formula & space group & case & theory & remark & result \\
\hline
barium yttrium oxide & Pnma, #62 & O_i, under the most favorable growth conditions for the defect & r2SCAN with HSE06 band edges & further charges may be stable & formation energy with Fermi level at valence band top (charge 0) 1.49 eV; formation energy with Fermi level at valence band top (charge -1) 4.11 eV; formation energy with Fermi level at valence band top (charge -2) 6.83 eV \\
KDyS2 & R-3m, #166 & N_S, under the most favorable growth conditions for the defect & r2SCAN+rVV10 with HSE06 band edges & - & formation energy with Fermi level at valence band top (charge +3) 1.53 eV; formation energy with Fermi level at valence band top (charge +2) 0.93 eV; formation energy with Fermi level at valence band top (charge 0) 2.33 eV; formation energy with Fermi level at valence band top (charge -1) 3.13 eV \\
AgCuHgGeS4 & I-4, #82 & Al_Ge, under the most favorable growth conditions for the defect & r2SCAN with HSE06 band edges & - & formation energy with Fermi level at valence band top (charge +1) 1.57 eV; formation energy with Fermi level at valence band top (charge 0) 1.14 eV; formation energy with Fermi level at valence band top (charge -1) 1.19 eV \\
rutile GeO2 & P42/mnm & S on O's site, in the growth that favours it most & r2SCAN with HSE06 band edges & - & formation energy with Fermi level at valence band top (charge 0) 3.87 eV \\
TeSe2 & R-3m, #166 & V_Te, under the most favorable growth conditions for the defect & r2SCAN+rVV10 with HSE06 band edges & further charges may be stable & formation energy with Fermi level at valence band top (charge +2) 0.82 eV; formation energy with Fermi level at valence band top (charge 0) 1.22 eV; formation energy with Fermi level at valence band top (charge -1) 1.82 eV; formation energy with Fermi level at valence band top (charge -2) 2.02 eV; formation energy with Fermi level at valence band top (charge -4) 2.68 eV \\
MgGeTeO6 & P-31c, #163 & Li_Mg, reservoirs: phases into which the host would decompose & r2SCAN with HSE06 band edges & further charges may be stable & formation energy with Fermi level at valence band top (charge +1) 3.06 eV; formation energy with Fermi level at valence band top (charge 0) 2.41 eV; formation energy with Fermi level at valence band top (charge -1) 3.67 eV \\
double perovskite Sr2YSbO6 & - & Y_Sr, under the most favorable growth conditions for the defect & r2SCAN with HSE06 band edges & - & formation energy with Fermi level at valence band top (charge +1) -2.45 eV; formation energy with Fermi level at valence band top (charge -1) 6.98 eV \\
Li2HPO3·H2O & P21/c, #14 & V_H, position 4e, fractional coordinates 0.08, 0.74, 0.25, with the crystal's decomposition phases as atomic reservoirs & r2SCAN+rVV10 with HSE06 band edges & - & formation energy with Fermi level at valence band top (charge +1) 2.27 eV; formation energy with Fermi level at valence band top (charge 0) 3.27 eV; formation energy with Fermi level at valence band top (charge -1) 5.52 eV \\
kawazulite (Bi2Te2Se) & - & Te_i, under the most favorable growth conditions for the defect & r2SCAN+rVV10 with HSE06 band edges & - & formation energy with Fermi level at valence band top (charge +4) 0.49 eV; formation energy with Fermi level at valence band top (charge +3) 1.14 eV; formation energy with Fermi level at valence band top (charge +1) 1.65 eV; formation energy with Fermi level at valence band top (charge 0) 2.08 eV \\
Ag2MgSiTe4 & I-42m, #121 & vanadium at the Mg position, under the most favorable growth conditions for the defect & r2SCAN+rVV10 with HSE06 band edges & further charges may be stable & formation energy with Fermi level at valence band top (charge +1) 0.72 eV; formation energy with Fermi level at valence band top (charge 0) 1.13 eV; formation energy with Fermi level at valence band top (charge -1) 2.57 eV; formation energy with Fermi level at valence band top (charge -2) 4.45 eV \\
CuSi2P3 & Cc, #9 & As_Si, Wyck. 4a, frac. coords. 0.48 0.08 0.5, most defect-favoring growth limit & r2SCAN with HSE06 band edges & - & formation energy with Fermi level at valence band top (charge +1) 0.60 eV; formation energy with Fermi level at valence band top (charge 0) 1.41 eV; formation energy with Fermi level at valence band top (charge -1) 2.53 eV \\
Hg2(AsO4)F & C2/c, #15 & O_i, reservoirs: phases into which the host would decompose & r2SCAN with HSE06 band edges & - & formation energy with Fermi level at valence band top (charge +2) 1.29 eV; formation energy with Fermi level at valence band top (charge +1) 1.45 eV; formation energy with Fermi level at valence band top (charge 0) 2.42 eV; formation energy with Fermi level at valence band top (charge -1) 4.15 eV; formation energy with Fermi level at valence band top (charge -2) 5.88 eV \\
orthorhombic dicalcium silicide & - & La_Ca, growth environment most conducive to this defect, lattice site 4c (0.02, 0.25, 0.18) & r2SCAN with HSE06 band edges & further charges may be stable & formation energy with Fermi level at valence band top (charge +1) -0.23 eV; formation energy with Fermi level at valence band top (charge 0) 0.47 eV \\
La3CuGeS7 & P63 & Nd on La's site, in the growth that favours it most & r2SCAN with HSE06 band edges & further charges may be stable & formation energy with Fermi level at valence band top (charge +1) -0.15 eV; formation energy with Fermi level at valence band top (charge 0) 0.02 eV \\
strontium aluminum fluoride & P21/c, #14 & O_F, Wyckoff position 4e (0.37, 0.01, 0.78), at the chemical potential limit most favorable to the defect & r2SCAN with HSE06 band edges & - & formation energy with Fermi level at valence band top (charge 0) 1.74 eV; formation energy with Fermi level at valence band top (charge -1) 5.97 eV \\
indium antimonate & P21/c, #14 & N_O, Wyckoff position 4e (0.36, 0.71, 0.67), at the chemical potential limit most favorable to the defect & r2SCAN with HSE06 band edges & further charges may be stable & formation energy with Fermi level at valence band top (charge 0) 3.27 eV; formation energy with Fermi level at valence band top (charge -1) 5.58 eV \\
CaAgSbTe3 & P21/m & Co on Sb's site, in the growth that favours it most & r2SCAN+rVV10 with HSE06 band edges & further charges may be stable & formation energy with Fermi level at valence band top (charge -1) 1.49 eV; formation energy with Fermi level at valence band top (charge -2) 2.15 eV \\
Na2Mg2NiH6 & Pnma, #62 & V_Mg, reservoirs: phases into which the host would decompose & r2SCAN with HSE06 band edges & further charges may be stable & formation energy with Fermi level at valence band top (charge -1) 2.98 eV; formation energy with Fermi level at valence band top (charge -2) 4.35 eV \\
ordered GaSb0.5P0.5 & I-42d, #122 & V_P, under the most favorable growth conditions for the defect & r2SCAN with HSE06 band edges & - & formation energy with Fermi level at valence band top (charge +3) 2.14 eV; formation energy with Fermi level at valence band top (charge +2) 2.07 eV; formation energy with Fermi level at valence band top (charge +1) 1.71 eV; formation energy with Fermi level at valence band top (charge 0) 2.39 eV; formation energy with Fermi level at valence band top (charge -1) 2.55 eV; formation energy with Fermi level at valence band top (charge -2) 3.96 eV \\
Ca5(BO3)3F & Cm & N on O's site, site 4b at 0.43 0.23 0.24, in the growth that favours it most & r2SCAN with HSE06 band edges & - & formation energy with Fermi level at valence band top (charge +2) 1.77 eV; formation energy with Fermi level at valence band top (charge +1) 1.33 eV; formation energy with Fermi level at valence band top (charge 0) 2.15 eV; formation energy with Fermi level at valence band top (charge -1) 4.84 eV \\
Cd4OS3 & Pmn21 & F on O's site, in the growth that favours it most & r2SCAN with HSE06 band edges & - & formation energy with Fermi level at valence band top (charge +1) -1.19 eV \\
wolframite-type zinc tungstate & - & V_O, 4g (0.28, 0.39, 0.06), in the defect's most favourable growth limit & r2SCAN with HSE06 band edges & further charges may be stable & formation energy with Fermi level at valence band top (charge +2) -4.43 eV; formation energy with Fermi level at valence band top (charge +1) -1.26 eV; formation energy with Fermi level at valence band top (charge 0) 2.15 eV; formation energy with Fermi level at valence band top (charge -1) 6.23 eV; formation energy with Fermi level at valence band top (charge -2) 10.33 eV \\
MgAgSb & I-4c2 & interstitial Sb, in the growth that favours it most & r2SCAN with HSE06 band edges & further charges may be stable & formation energy with Fermi level at valence band top (charge 0) 2.98 eV; formation energy with Fermi level at valence band top (charge -1) 2.98 eV \\
La3SbS6 & Cmc21, #36 & V_S, 8b site (0.16, 0.24, 0.78), under growth conditions most favorable to the defect & r2SCAN+rVV10 with HSE06 band edges & further charges may be stable & formation energy with Fermi level at valence band top (charge 0) 1.73 eV \\